First-principles data

MnNi4Ir (Cmmm) was studied in r²SCAN, where its unscreened intraband plasma energy equals 4.55 eV, its lowest unscreened intraband plasma energy over electric-field directions equals 4.03 eV, its plasmonic quality factor −ε1/ε2 at 633 nm equals 0.28, its fraction of incident sunlight absorbed by an opaque specimen equals 32 %, its visible light transmittance of a 10 nm film equals 16 % and its bandwidth of hyperbolic dispersion equals 0.00 eV.
YPt2CuAl (#119) was studied in r²SCAN, where its unscreened intraband plasma energy equals 5.20 eV, its lowest unscreened intraband plasma energy over electric-field directions equals 5.02 eV, its ħω of the lowest plasmon equals 13.09 eV, its plasmonic quality factor −ε1/ε2 at 633 nm equals 0.59, its fraction of incident sunlight absorbed by an opaque specimen equals 35 % and its visible light transmittance of a 10 nm film equals 35 %.
Within r²SCAN, TiPtCu (#107) is found to have an unscreened intraband plasma energy of 3.78 eV, a lowest unscreened intraband plasma energy over electric-field directions of 3.27 eV, a ħω of the lowest plasmon of 12.56 eV, an onset of interband transitions of 0.57 eV, a fraction of incident sunlight absorbed by an opaque specimen of 50 % and a visible light transmittance of a 10 nm film of 27 %.
ScIrSi2 (#62) was studied in r²SCAN, where its unscreened intraband plasma energy equals 2.54 eV, its lowest unscreened intraband plasma energy over electric-field directions equals 1.14 eV, its ħω of the lowest plasmon equals 19.89 eV, its fraction of incident sunlight absorbed by an opaque specimen equals 52 %, its visible light transmittance of a 10 nm film equals 20 % and its bandwidth of hyperbolic dispersion equals 0.05 eV.
Ti2TaZn (#123) was studied in r²SCAN, where its unscreened intraband plasma energy equals 4.63 eV, its lowest unscreened intraband plasma energy over electric-field directions equals 3.36 eV, its ħω of the lowest plasmon equals 17.19 eV, its fraction of incident sunlight absorbed by an opaque specimen equals 41 %, its visible light transmittance of a 10 nm film equals 24 % and its bandwidth of hyperbolic dispersion equals 0.00 eV.
Within r²SCAN, Sr2IrPdAl4 (#38) is found to have an unscreened intraband plasma energy of 4.01 eV, a lowest unscreened intraband plasma energy over electric-field directions of 2.87 eV, a ħω of the lowest plasmon of 13.32 eV, a plasmonic quality factor −ε1/ε2 at 633 nm of 0.64, a fraction of incident sunlight absorbed by an opaque specimen of 41 % and a visible light transmittance of a 10 nm film of 47 %.
Ac2AgIn3 (Cm) was studied in r²SCAN, where its unscreened intraband plasma energy equals 2.55 eV, its lowest unscreened intraband plasma energy over electric-field directions equals 2.18 eV, its ħω of the lowest plasmon equals 11.27 eV, its fraction of incident sunlight absorbed by an opaque specimen equals 42 %, its visible light transmittance of a 10 nm film equals 21 % and its bandwidth of hyperbolic dispersion equals 0.00 eV.
SrP2 (#11) was studied in r²SCAN, where its unscreened intraband plasma energy equals 2.84 eV, its lowest unscreened intraband plasma energy over electric-field directions equals 1.65 eV, its ħω of the lowest plasmon equals 14.18 eV, its fraction of incident sunlight absorbed by an opaque specimen equals 66 %, its visible light transmittance of a 10 nm film equals 63 % and its bandwidth of hyperbolic dispersion equals 0.00 eV.